When tetragonal V₂CrNi intermetallic (space group P4/mmm, no. 123) is calculated with r2SCAN, the unit-cell volume is 49.88 Å³ and the number of formula units Z is 1. We ran PBEsol on rhombohedral potassium sodium gold antimonide (KNa₄AuSb₂) (space group R3̄m, no. 166) and found that its conventional cell volume (hexagonal axes) is 689.5 Å³ and its number of atoms in the cell is 24. We ran PBEsol on tetragonal Ga₃InP₂Sb₂ (space group P4̄m2, no. 115) and found that its unit cell volume (8 atoms) is 202.9 Å³. When monoclinic scandium hafnium sulfide (ScHf₃S₆) (space group C2/m, no. 12) is calculated with r2SCAN+rVV10, the unit cell volume (Z = 2) is 398.2 Å³.